Calculated properties

compound & symmetry & system & functional & remark & result \\
\hline
TaNb2 & Cmmm & neutral H interstitial, 24-atom cell & HSE06 & - & density of states within about 0.4 eV of the Fermi level 1.058 states/eV per atom \\
cubic Rh6IrSc & Fm-3m, No. 225 & - & r2SCAN+SOC & - & density of states within about 0.4 eV of the Fermi level 0.872 states/eV per atom \\
rhombohedral RhRu5 & R32, No. 155 & neutral Ru vacancy defect (next to 2 Rh and 10 Ru), simulation box of 24 atoms & HSE12s & - & density of states within about 0.4 eV of the Fermi level 0.786 states/eV per atom \\
WMn2Si & Fm-3m & - & HSE06 & - & density of states within about 0.4 eV of the Fermi level 0.214 states/eV per atom \\
cubic NbRuSr2O6 & Fm-3m, No. 225 & - & OFR2 & - & density of states within about 0.4 eV of the Fermi level 0.304 states/eV per atom; spin polarisation near the Fermi level -53.98 %; largest spin moment on one atom 0.760 μB \\
tetragonal NbTi2ZrN4 & P4mm, No. 99 & Hf dopant on a Ti site (site 1 of 2), 1-in-8 replacement & optB88-vdW & - & density of states within about 0.4 eV of the Fermi level 0.438 states/eV per atom \\
Sc2SeS & P63/mmc & neutral Sc vacancy, 32-atom cell & SOGGA & doubtful: the average over energy may be far from the value at the Fermi level itself, and can even change the other way & density of states within about 0.4 eV of the Fermi level 0.407 states/eV per atom \\
trigonal ZrSc2N3 & P-3m1, No. 164 & Pb dopant on a Zr site, 1-in-4 replacement & PBEsol & - & density of states within about 0.4 eV of the Fermi level 0.211 states/eV per atom \\
tetragonal Zn4Ca2GeSi3 & P-4m2, No. 115 & neutral Ca vacancy defect, simulation box of 30 atoms & HSE06 & - & density of states within about 0.4 eV of the Fermi level 0.188 states/eV per atom \\
trigonal PtTaSe3Te & P3m1, No. 156 & - & LAK & - & density of states within about 0.4 eV of the Fermi level 0.332 states/eV per atom \\
Nb2MoNi & P4/mmm & - & SCAN+rVV10 & - & density of states within about 0.4 eV of the Fermi level 0.892 states/eV per atom \\
Ca2Pd3Ga & R-3m & neutral Pd vacancy, 24-atom cell & r2SCAN & - & density of states within about 0.4 eV of the Fermi level 0.399 states/eV per atom \\
orthorhombic V7ZrC4S4 & Cmc2_1, No. 36 & distant dopant pair & r2SCAN+D3(BJ)-ATM & - & density of states within about 0.4 eV of the Fermi level 0.648 states/eV per atom; interaction energy of the pair (negative for attraction) -0.042 eV \\
monoclinic GaIr8Nb2Y4Si5 & C2, No. 5 & two dopants in close proximity & HSE06 & - & density of states within about 0.4 eV of the Fermi level 0.411 states/eV per atom \\
orthorhombic Pt3Al3Nb2 & Pmmm, No. 47 & superlattice period 1 + 1 & r2SCAN & - & density of states within about 0.4 eV of the Fermi level 0.678 states/eV per atom \\
tetragonal ZrSc2YSb2 & I4mm, No. 107 & Nb dopant on a Zr site, 1-in-5 replacement & r2SCAN+SOC & - & density of states within about 0.4 eV of the Fermi level 0.923 states/eV per atom \\